Calculated properties

G₀W₀@r²SCAN predicts that C9H11O2N3S (Cc) has a theoretical difference between the direct and fundamental G0W0 band gaps without excitonic effects of 0.00 eV.